Calculated properties

When the Cu 2p core level of Cu2MgO3 (space group Pmmn) (reference: copper, in space group 225) is calculated with r2SCAN (remark: Divalent Cu's line probably comes out about 2 eV too low, so even the shift's sign may be wrong), the initial state part of the shift is -0.60 eV.